Formula, Symmetry, System, Method, Result, experiment
LaPtSb, P63/mmc, -, PBEsol, Hill-averaged shear modulus G_H 34.16 GPa; Young's modulus (Voigt–Reuss–Hill average) 91.79 GPa; elastic constant C11 182.2 GPa; elastic constant C12 127.5 GPa; elastic constant C13 58.20 GPa; elastic constant C33 104.0 GPa, -
ZrNi2Si2, I4/mmm, "Sb incorporated on the Si sublattice, 1 in 10", optPBE-vdW, energy of substitution 1.65 eV, -
MgNb2B6, P6/mmm, -, RPA@r2SCAN, formation energy from the elements -0.61 eV/atom, -
(21-30)-oriented 6H-zinc sulfide surface, -, "terminated by ZnS over ZnS, from the bulk band edges", r2SCAN, surface ionization potential (IP) 6.46 eV, ZnS (phase not stated): surface ionisation energy = 7.6 eV